Computed values

Crystal & Symmetry & Functional & Lowest ω_opt(Γ) (< 0 if imaginary) [cm^-1] \\
\hline
LuSH & P6_3/mmc & r2SCAN & 91.35 \\